Calculated properties

[r²SCAN] tetragonal SrIr4B4 (I4/m): net magnetic moment = 0.00 μB per formula unit